DFT results

crystal & symmetry & theory & volume [Å^3/atom] \\
\hline
Al11O15N & P1 & r2SCAN+rVV10 & 9.1 \\
orthorhombic Ba7Al4Si9 & Fmm2 & DFT-r2SCAN & 28.2 \\
orthorhombic TaTi3V2Cu2 & Pmm2 & DFT-PBEsol & 14.3 \\
orthorhombic Eu3TiO6 & Cmc2_1 & DFT-r2SCAN & 14.9 \\